With r2SCAN+rVV10, we obtain for cubic BaNbO₃(100) on top of cubic ScF₃(100) (remark: this method failed a lab check: work of separation) an ideal work of separation of 0.674 J/m². Calculations on tetragonal Ba₂ZrO₄(001) on top of cubic TiCoSb(100) with r2SCAN+rVV10 yield an ideal work of separation of 1.41 J/m², a minimum atom–atom distance between film and substrate of 1.85 angstrom and an interface dipole potential step ΔV of -2.06 eV. Calculations on trigonal Ta₂C(0001) on top of hexagonal Re(0001) with r2SCAN+rVV10 yield an ideal work of separation of 5.82 J/m², a minimum atom–atom distance between film and substrate of 2.63 angstrom and a Φ(Ta₂C) − Φ(Re) of -0.04 eV. Calculations on cubic GaAs(110) on top of orthorhombic BiGaO₃(001) with r2SCAN+rVV10 yield an ideal work of separation of 1.03 J/m², a minimum atom–atom distance between film and substrate of 1.92 angstrom and an interface dipole potential step ΔV of 0.23 eV.